{"formula": "tetragonal At1 Cs1 F1", "sg": "I4/mmm", "xc": "r²SCAN+rVV10 shifted to the HSE06 gap", "refractive index at 589 nm (across c)": 1.79, "refractive index at 589 nm (along c)": 2.44}
{"formula": "triclinic Ca₂Ag₅F₁₂ (calcium silver fluoride)", "sg": "P1̄", "xc": "r²SCAN shifted to the HSE06 gap", "refractive index at 589 nm (at 39° from a)": 2.15, "refractive index at 589 nm (at 19° from b)": 1.92, "refractive index at 589 nm (at 20° from c)": 1.99}
{"formula": "Li3CeSc2Se6", "sg": "C2/m", "xc": "r²SCAN shifted to the HSE06 gap", "refractive index at 589 nm (perpendicular to the ab plane)": 2.32, "refractive index at 589 nm (along a)": 2.45, "refractive index at 589 nm (along b)": 2.45}
{"formula": "RaScF5", "sg": "Cmcm", "xc": "r²SCAN shifted to the HSE06 gap", "refractive index at 589 nm (along a)": 1.58, "refractive index at 589 nm (along b)": 1.60, "refractive index at 589 nm (along c)": 1.62}
{"formula": "orthorhombic BaLuCuS₃ (barium lutetium copper sulfide)", "sg": "Cmcm", "xc": "r²SCAN shifted to the HSE06 gap", "refractive index at 589 nm (along a)": 2.59, "refractive index at 589 nm (along b)": 2.51, "refractive index at 589 nm (along c)": 2.58}
{"formula": "tetragonal Ca₂BiH (calcium bismuth hydride)", "sg": "P4/nmm", "xc": "r²SCAN shifted to the HSE06 gap", "refractive index at 589 nm (across c)": 3.78, "refractive index at 589 nm (along c)": 3.59}
{"formula": "tetragonal Li₂MgHfS₄ (lithium magnesium hafnium sulfide)", "sg": "I4̄m2", "xc": "r²SCAN shifted to the HSE06 gap", "refractive index at 589 nm (across c)": 2.72, "refractive index at 589 nm (along c)": 2.69}
{"formula": "Rb2TiSi3O9", "sg": "P63/m", "xc": "r²SCAN shifted to the HSE06 gap", "refractive index at 589 nm (across c)": 1.72, "refractive index at 589 nm (along c)": 1.77}
{"formula": "orthorhombic Sr₂PbF₆ (strontium lead fluoride)", "sg": "Immm", "xc": "r²SCAN shifted to the HSE06 gap", "refractive index at 589 nm (along a)": 1.60, "refractive index at 589 nm (along b)": 1.60, "refractive index at 589 nm (along c)": 1.61}
{"formula": "Y2Cr3O12", "sg": "P-1", "xc": "r²SCAN shifted to the HSE06 gap", "refractive index at 589 nm (at 42° from b)": 2.30, "refractive index at 589 nm (at 47° from a)": 2.34, "refractive index at 589 nm (at 43° from c)": 2.35}
{"formula": "tetragonal LaCmV₂O₈", "sg": "I4̄m2", "xc": "r²SCAN shifted to the HSE06 gap", "refractive index at 589 nm (across c)": 2.02, "refractive index at 589 nm (along c)": 2.18}
{"formula": "NaSn2F5", "sg": "P42/nbc", "xc": "r²SCAN shifted to the HSE06 gap", "refractive index at 589 nm (across c)": 1.73, "refractive index at 589 nm (along c)": 1.78}
{"formula": "orthorhombic Au2 Ba1 Ge1 Se4", "sg": "I222", "xc": "r²SCAN+rVV10 shifted to the HSE06 gap", "refractive index at 589 nm (along a)": 3.23, "refractive index at 589 nm (along b)": 3.29, "refractive index at 589 nm (along c)": 2.92}
{"formula": "monoclinic Sr₂BiPuO₆ (strontium bismuth plutonium oxide)", "sg": "C2/m", "xc": "r²SCAN shifted to the HSE06 gap", "refractive index at 589 nm (at 10° from b)": 2.39, "refractive index at 589 nm (at 8° from c)": 2.42, "refractive index at 589 nm (at 44° from a)": 2.46}
{"formula": "tetragonal Ac₃CrN₅ (actinium chromium nitride)", "sg": "I4/mcm", "xc": "r²SCAN shifted to the HSE06 gap", "refractive index at 589 nm (across c)": 3.14, "refractive index at 589 nm (along c)": 3.35}
{"formula": "TlThBr5", "sg": "Immm", "xc": "r²SCAN+rVV10 shifted to the HSE06 gap", "refractive index at 589 nm (along a)": 1.84, "refractive index at 589 nm (along b)": 1.84, "refractive index at 589 nm (along c)": 1.91}
{"formula": "rhombohedral Y₃IrO₆ (yttrium iridium oxide)", "sg": "R3̄", "xc": "r²SCAN shifted to the HSE06 gap", "refractive index at 589 nm (across c)": 2.13, "refractive index at 589 nm (along c)": 2.07}
{"formula": "triclinic LiPdO₂ (lithium palladium oxide)", "sg": "P1̄", "xc": "r²SCAN shifted to the HSE06 gap", "refractive index at 589 nm (at 8° from b)": 2.63, "refractive index at 589 nm (at 23° from a)": 2.83, "refractive index at 589 nm (at 11° from c)": 3.91}
{"formula": "monoclinic Ba1 C2 O6 Pb1", "sg": "C2/c", "xc": "r²SCAN shifted to the HSE06 gap + spin-orbit coupling", "refractive index at 589 nm (at 25° from c)": 1.70, "refractive index at 589 nm (at 48° from a)": 1.87, "refractive index at 589 nm (along b)": 1.88}
{"formula": "monoclinic Cs1 Mg1 S3 Sb1", "sg": "P2₁/m", "xc": "r²SCAN+rVV10 shifted to the HSE06 gap", "refractive index at 589 nm (at 8° from c)": 2.24, "refractive index at 589 nm (nearly perpendicular to the bc plane)": 2.63, "refractive index at 589 nm (along b)": 2.78}
{"formula": "monoclinic Rb₃Ac₂ScS₆ (rubidium actinium scandium sulfide)", "sg": "C2/m", "xc": "r²SCAN+rVV10 shifted to the HSE06 gap", "refractive index at 589 nm (perpendicular to the ab plane)": 2.14, "refractive index at 589 nm (along b)": 2.26, "refractive index at 589 nm (along a)": 2.26}
{"formula": "monoclinic K₂BeO₂ (potassium beryllium oxide)", "sg": "P2₁/c", "xc": "r²SCAN shifted to the HSE06 gap", "refractive index at 589 nm (along a)": 1.61, "refractive index at 589 nm (along b)": 1.62, "refractive index at 589 nm (perpendicular to the ab plane)": 1.62}
{"formula": "monoclinic Li1 Na3 Ni1 O6 Ru1", "sg": "C2", "xc": "r²SCAN+U shifted to the HSE06 gap", "refractive index at 589 nm (at 7° from c)": 2.17, "refractive index at 589 nm (nearly perpendicular to the bc plane)": 2.75, "refractive index at 589 nm (along b)": 2.77}
{"formula": "orthorhombic Ag2 Ge1 Se4 Sr1", "sg": "Pmn2₁", "xc": "r²SCAN+rVV10 shifted to the HSE06 gap", "refractive index at 589 nm (along a)": 2.93, "refractive index at 589 nm (along b)": 2.92, "refractive index at 589 nm (along c)": 2.95}